First-principles data

formula	space group	method	bare plasma frequency ω_pl [eV]	rms Fermi velocity ⟨v_F²⟩^(1/2) [×10⁵ m/s]	product of resistivity and mean free path [×10⁻¹⁶ Ω m²]	minimum plasma frequency [eV]	highest plasma frequency ω_p in any direction [eV]	product of resistivity and electron mean free path along the most favourable axis [×10⁻¹⁶ Ω m²]
Fe2Ge3Mo	Pmc21	DFT (r2SCAN)	2.54	3.11	27.8	1.76	2.92	21.6